First-principles data

r2SCAN with HSE06 band edges gives interstitial O in CaSeO4 (space group I41/a) (in equilibrium with the phases into which the crystal would decompose) a formation energy (charge +1, Fermi level at VBM) of 1.20 eV, a formation energy (charge 0, Fermi level at VBM) of 3.00 eV, a formation energy (charge -1, Fermi level at VBM) of 6.81 eV and a formation energy (charge -2, Fermi level at VBM) of 10.40 eV.